CrSr2O5 (No. 12), n-type carriers / r2SCAN+SOC (remark: The undoped crystal's own electrons and holes change the coefficient by 10 μV/K or more up to 10¹⁸ per cm³ at 600 K and up to 10¹⁹ at 900 K, and the second set's often at heavier doping and lower temperature too. Those values, of which some even have their sign reversed, hang on the gap, and on giving electrons and holes the same relaxation time. r2SCAN usually makes a gap too narrow. HSE06 gives these bands a gap of 2.13 eV; The electrons are so heavy that they may hop rather than move in bands, which the calculation assumes) / peak thermoelectric power factor per relaxation time at 300 K 9.5 ×10¹⁰ W/(m K² s) / peak thermoelectric power factor per relaxation time at 600 K 9.7 ×10¹⁰ W/(m K² s) / peak thermoelectric power factor per relaxation time at 900 K 8.3 ×10¹⁰ W/(m K² s)
YSiTe3 (No. 162), hole carriers / r2SCAN+SOC (remark: The undoped crystal's own electrons and holes change the coefficient by 10 μV/K or more up to 10¹⁸ per cm³ at 900 K, and the second set's often at heavier doping and lower temperature too. Those values hang on the gap, and on giving electrons and holes the same relaxation time. r2SCAN usually makes a gap too narrow. HSE06 gives these bands a gap of 1.21 eV) / peak thermoelectric power factor per relaxation time at 300 K for a thermopower magnitude of 100 μV/K or more 7.8 ×10¹⁰ W/(m K² s)